## SrMg2Pt3 (No. 191)
r2SCAN results
colour CIELAB (L*): 80
colour CIELAB (a*): 10
colour CIELAB (b*): 6
colour CIELAB (C*): 12

## Ag2Zn3Al2 (No. 12)
r2SCAN results
colour CIELAB (L*): 90
colour CIELAB (a*): 0.00
colour CIELAB (b*): -2
colour CIELAB (C*): 2

## MnNi6Ge (No. 123)
r2SCAN results
colour CIELAB (L*): 84
colour CIELAB (a*): -2
colour CIELAB (b*): 5
colour CIELAB (C*): 5

## ZrAuInGa (No. 47)
r2SCAN results
colour CIELAB (L*): 79
colour CIELAB (a*): -2
colour CIELAB (b*): 0.00
colour CIELAB (C*): 2

## ZrCo4Si2 (No. 136)
r2SCAN results
colour CIELAB (L*): 82
colour CIELAB (a*): -4
colour CIELAB (b*): 8
colour CIELAB (C*): 9

## Hf2ZrCu (No. 123)
r2SCAN results
colour CIELAB (L*): 81
colour CIELAB (a*): 1
colour CIELAB (b*): 4
colour CIELAB (C*): 4

## Ba2Pd3Ga4Sn (No. 115)
r2SCAN results
colour CIELAB (L*): 82
colour CIELAB (a*): 0.00
colour CIELAB (b*): 10
colour CIELAB (C*): 10

## TiVC (No. 122)
r2SCAN results
colour CIELAB (L*): 77
colour CIELAB (a*): 0.00
colour CIELAB (b*): 3
colour CIELAB (C*): 3

## Zr2PdCu2 (No. 127)
r2SCAN results
colour CIELAB (L*): 72
colour CIELAB (a*): 9
colour CIELAB (b*): -2
colour CIELAB (C*): 9

## FeCoGe4 (I4/mcm)
r2SCAN results
colour CIELAB (L*): 81
colour CIELAB (a*): 2
colour CIELAB (b*): 3
colour CIELAB (C*): 4

## La3RhPd2 (No. 65)
r2SCAN results
colour CIELAB (L*): 79
colour CIELAB (a*): -4
colour CIELAB (b*): 4
colour CIELAB (C*): 6

## Ca3Rh3Ge8 (No. 12)
r2SCAN results
colour CIELAB (L*): 79
colour CIELAB (a*): 0.00
colour CIELAB (b*): 4
colour CIELAB (C*): 4

## BaPdGa2Ge (No. 107)
r2SCAN results
colour CIELAB (L*): 79
colour CIELAB (a*): 2
colour CIELAB (b*): 0.00
colour CIELAB (C*): 2

## Ag7Ga (No. 225)
r2SCAN results
colour CIELAB (L*): 93
colour CIELAB (a*): 0.00
colour CIELAB (b*): 2
colour CIELAB (C*): 2

## TiRh4Zn2Ge (No. 123)
r2SCAN results
colour CIELAB (L*): 77
colour CIELAB (a*): -1
colour CIELAB (b*): -2
colour CIELAB (C*): 2

## palladium antimonide (No. 11)
r2SCAN results
colour CIELAB (L*): 86
colour CIELAB (a*): -1
colour CIELAB (b*): 5
colour CIELAB (C*): 5